Calculated properties

Compound; Symmetry; System; Theory; Remark; Result
CoIr2Mo; Amm2; -; GGA-PBEsol; -; lowest optical phonon at the zone centre (negative if imaginary) 115.9 cm⁻¹
Hf2ON2; P1; point defect v_Hf, site 1a at 0.3 0.04 0.75, in the growth that favours it most; r2SCAN with HSE06 band edges; further charges may be stable; formation energy with Fermi level in mid gap 6.06 eV
YIn3Sb2S6; Cm; -; MACE-MPA-0 (machine-learned potential); -; formation energy -0.63 eV/atom
DySeO3Cl; Pnma; -; r²SCAN; 4f levels left out; "energy above hull 0.0 meV/atom; density 4.86 g/cm³"